Simulation summary

Cs$_{2}$SrMnI$_{2}$Br$_{4}$ (space group #139) / HSEsol (remark: doubtful: the cell and its end members may not have kept one structure) / mixing energy relative to Cs$_{2}$SrMnBr$_{6}$ and Cs$_{2}$SrMnI$_{6}$ in the Fm$\bar{3}$m structure: 5.115 meV/atom